Simulation summary

Crystal, Space group, System, Functional, Result
BeInGaSe4, I-4, -, r2SCAN+rVV10, largest acousto-optic figure of merit for longitudinal sound 17.73 10⁻¹⁵ s³/kg; largest Brillouin figure n⁷p²/ρv 539 10⁻⁹ m² s/kg; change of the mean refractive index with pressure 12.76 10⁻³ per GPa; largest stress-optic coefficient 22.81 per TPa
Sc3Te2Se, P-3m1, -4.5% uniaxial strain along [0001], DFT-PBEsol, lowest optical phonon at the zone centre (negative if imaginary) 104.4 cm⁻¹